DFT results

## AgFeSe2 (Pna21)
r²SCAN+rVV10 results
total magnetic moment per formula unit: 0.00 μB

## CoPt3 (Cmmm)
r2SCAN meta-GGA results
total magnetic moment: 3.1 μB per formula unit

## SrCu2Sn2 (C2/m)
r2SCAN meta-GGA results
net magnetic moment: 0.00 μB per formula unit

## Hf24SnSi15 (Imm2)
r2SCAN meta-GGA results
net magnetic moment: 0.00 μB per formula unit

## MgTi36SnSi16N18 (P-6m2)
r2SCAN meta-GGA results
total magnetic moment per formula unit: 0.00 μB

## SrGeO2 (Cmcm)
r2SCAN meta-GGA results
total magnetic moment per formula unit: 0.00 μB

## ZrOS (P213)
r2SCAN meta-GGA results
total magnetic moment: 0.00 μB per formula unit

## Sc3FeN (Pm-3m)
r²SCAN+SOC results
remark: another spin order may be lower
magnetic moment: 0.75 μB per formula unit

## SrLa2WO7 (P21/c)
r²SCAN+rVV10 results
magnetic moment: 0.00 μB per formula unit

## HfRhAu2 (Pmmn)
r2SCAN meta-GGA results
total magnetization per formula unit: 0.00 μ_B

## CoAg (R-3m)
DFT (PBEsol) results
remark: another spin order may be lower
magnetic moment: 1.70 μB/formula unit

## ReVS4 (P-3m1)
optB86b-vdW results
remark: another spin order may be lower
net magnetic moment: 0.53 μB per formula unit